First-principles data

DFT-r2SCAN predicts that the Au_Si–In_Si complex in Si (remark: at or just beyond a band edge in HSE06) has a transition level above valence band (+2/+1) of -0.18 eV.